Calculated properties

α-Rb2Te (Pnma) by r2SCAN meta-GGA => one-third of the trace of the high-frequency dielectric tensor 3.633, orientationally averaged refractive index in the long-wavelength limit 1.906
ScInAl$_{2}$N$_{4}$ (Cm) by DFT (PBEsol) => one-third of the trace of the high-frequency dielectric tensor 7.404, orientationally averaged refractive index in the long-wavelength limit 2.721, min. optical phonon freq. at Γ (imag. as negative) 134.3 cm-1